Ir₂NiGe (space group No. 69) by r2SCAN -> cell volume (32 atoms) 422.7 Å³